DFT results

Within TM, cubic Pt3Ti5 in Im-3m, cubic is found to have an electronic density of states near the Fermi level (within about 0.2 eV) of 0.956 states/eV per atom.

trigonal In2Pd2MgBa in P-3m1, trigonal was studied in DFT (PBEsol), where its electronic density of states near the Fermi level (within about 0.2 eV) equals 0.526 states/eV per atom.

Within hybrid DFT (HSE06), MnP-type NiGe (-3% biaxial strain in the (001) plane) is found to have an electronic density of states near the Fermi level (within about 0.2 eV) of 0.224 states/eV per atom and an average in-plane stress (tensile positive) of -8.857 GPa.

Within PBEsol+SOC, tetragonal FeCo2MnN in P4/mmm, tetragonal is found to have an electronic density of states near the Fermi level (within about 0.2 eV) of 0.985 states/eV per atom, a highest spin magnetic moment among all atomic sites of 3.025 μB and a max. abs. orbital moment on a single atom of 0.078 μB.

Within hybrid DFT (HSE06), Nb7Mo in P4/mmm is found to have an electronic density of states near the Fermi level (within about 0.2 eV) of 0.982 states/eV per atom.

tetragonal ScAu2BO4 in I-4, tetragonal was studied in AM05, where its electronic density of states near the Fermi level (within about 0.2 eV) equals 0.245 states/eV per atom.

Within SG4, tetragonal In4BaGeSi2 in P4/mmm, tetragonal (on the lattice of BaMg4GeSi2) is found to have an electronic density of states near the Fermi level (within about 0.2 eV) of 0.522 states/eV per atom.

IrAgCu2Al4 in P3m1 (-0.8% uniaxial strain along [0001]) was studied in DFT (PBEsol), where its electronic density of states near the Fermi level (within about 0.2 eV) equals 0.235 states/eV per atom, its energy difference ΔE with respect to the unstrained lattice equals 0.773 meV per atom and its longitudinal stress in uniaxial tension (+) or compression (−) equals -1.954 GPa.

Within BLYP, trigonal LaIn2NaP2 in P-3m1, trigonal is found to have an electronic density of states near the Fermi level (within about 0.2 eV) of 0.641 states/eV per atom.

tetragonal MnWCaP2 in I-4m2, tetragonal (+2% uniaxial strain along [100]) was studied in PBEsol+SOC, where its electronic density of states near the Fermi level (within about 0.2 eV) equals 0.640 states/eV per atom, its highest spin magnetic moment among all atomic sites equals 2.315 μB and its max. abs. orbital moment on a single atom equals 0.087 μB.

Within LDA (VWN), tetragonal AlOsMn in P4/nmm, tetragonal (-2% uniaxial strain along [100]) is found to have an electronic density of states near the Fermi level (within about 0.2 eV) of 0.871 states/eV per atom.

γ-TiCu in P4/nmm (+3% shear strain between [100] and [001]) was studied in SCAN, where its electronic density of states near the Fermi level (within about 0.2 eV) equals 0.574 states/eV per atom and its average vF equals 3.847 10⁵ m/s.